Simulation summary

We ran PET-OMat-S (machine-learned potential) on TiMo4 [R-3m, #166] and found that its conventional cell volume (hexagonal axes, Z = 3) is 236.1 Å³. We ran r²SCAN+rVV10 on YPb3 [Pm-3m, #221] and found that its cell volume V is 112.6 Å³ and its number of atoms in the cell is 4. We ran r²SCAN on BaZnSiO4 [I-4, #82] and found that its conventional cell volume (Z = 2) is 214.1 Å³. When PtAl4Ge5 [P-1, #2] is calculated with r²SCAN, the unit cell volume is 1631 Å³ and the number of atoms in the cell is 80. We ran r²SCAN on Li3CaF5 [Immm, #71] and found that its cell volume V (Z = 4) is 374.8 Å³. We ran r²SCAN on Rb3(SeO4)F [P-43m, #215] and found that its unit cell volume (9 atoms) is 191.1 Å³. We ran PBEsol+D3(BJ) on Ba2BiBr [R-3m, #166] (remark: doubtful: it relaxed to a cell whose proportions differ from the given one's by over 8%) and found that its cell volume V (hexagonal axes) is 455.3 Å³, its number of formula units Z is 3 and its volume per atom is 37.94 Å³. We ran PET-OMAD-S (machine-learned potential) on Ti8CdCu3 [C2/m, #12] and found that its conventional cell volume (24 atoms) is 373.5 Å³ and its volume per atom is 15.56 Å³. We ran PET-MAD-S 1.6 (machine-learned potential) on CdZn2S3 [Imm2] and found that its conventional cell volume is 255.9 Å³ and its number of formula units Z is 2. When PdAuCu [I4mm, #107] is calculated with SOGGA11 (remark: doubtful: it relaxed to a cell whose proportions differ from the given one's by over 8%), the cell volume (Z = 2) is 90.13 Å³. We ran r²SCAN on ordered Cd0.5Zn0.5Au [P4/mmm, #123] and found that its cell volume (4 atoms) is 69.18 Å³. When Nb4Co4Si3Ge [P-43m] is calculated with OFR2, the cell volume is 175.2 Å³ and the number of formula units Z is 1. We ran r²SCAN+rVV10 on C7H5ClN2O2 [P-1, #2] and found that its unit cell volume is 377.1 Å³ and its number of atoms in the cell is 34. We ran PET-MAD-S 1.6 (machine-learned potential) on Ta2Sb3As [P1] and found that its conventional cell volume (6 atoms) is 128.5 Å³. We ran PET-MAD-S 1.6 (machine-learned potential) on NaLuTe2 [R-3m, #166] and found that its volume of the conventional unit cell (hexagonal axes) is 362.1 Å³, its number of atoms in the cell is 12 and its volume per atom is 30.18 Å³. When AlIn2Se2P2 [C2/m, #12] is calculated with r²SCAN, the unit cell volume is 310.0 Å³ and the number of atoms in the cell is 14. We ran r²SCAN on Hg4MgSeTe4 [I-4, #82] and found that its unit cell volume is 678.2 Å³ and its number of formula units Z is 2. When NaIF2 [P63/mmc] is calculated with LDA, the unit-cell volume is 153.5 Å³ and the number of atoms in the cell is 8. When Sr2Ni3O5 [Cmmm, #65] is calculated with r²SCAN, the unit cell volume (20 atoms) is 258.0 Å³. When ZnAg3 [Pm-3m, #221] is calculated with PBEsol, the volume of the unit cell (4 atoms) is 63.99 Å³. When simple cubic Sn is calculated with LDA, the cell volume V is 26.96 Å³, the number of atoms in the cell is 1 and the volume per atom is 26.96 Å³. We ran rev-vdW-DF2 on hcp Ru [P63/mmc, #194] and found that its unit cell volume (2 atoms) is 27.16 Å³. We ran r²SCAN+rVV10 on Ba2MnSe3 [Pnma] and found that its unit cell volume (24 atoms) is 720.5 Å³. When KSnAs [P63mc, #186] is calculated with PET-OMat-S (machine-learned potential), the conventional cell volume is 196.7 Å³ and the number of formula units Z is 2. When SiH4 [I-43m, #217] is calculated with HSE06+D3 (remark: doubtful: two programs disagree under rVV10), the volume of the conventional unit cell is 140.7 Å³ and the number of atoms in the cell is 10. When GeMoO5 [Pnma, #62] is calculated with r²SCAN+rVV10, the conventional cell volume (28 atoms) is 381.9 Å³ and the volume per atom is 13.64 Å³. We ran PBEsol on Nb6As5P [C2, #5] and found that its conventional cell volume (24 atoms) is 404.9 Å³ and its volume per atom is 16.87 Å³. We ran r²SCAN on CuAuI2 [P-4m2, #115] and found that its volume of the conventional unit cell is 121.5 Å³, its number of formula units Z is 1 and its volume per atom is 30.38 Å³. When PtTe [R-3m] is calculated with HSE06+D3, the unit cell volume (hexagonal axes) is 256.1 Å³ and the number of atoms in the cell is 12. We ran optB88-vdW on La6As2PSb3 [C2/m, #12] and found that its conventional cell volume is 772.3 Å³, its number of formula units Z is 2 and its volume per atom is 32.18 Å³. We ran MACE-MPA-0 (machine-learned potential) on CdZnSe2 [P3m1, #156] and found that its volume of the conventional unit cell is 322.3 Å³ and its number of formula units Z is 3. We ran r²SCAN on Na2LiSb [F-43m] and found that its cell volume V is 367.3 Å³, its number of atoms in the cell is 16 and its volume per atom is 22.96 Å³.